Computed values

With HSE06, we obtain for anti-ThCr2Si2-type Gd₂BiO₂ (remark: other calculations of this phase find no net moment) a total magnetic moment of 14.00 μB per formula unit.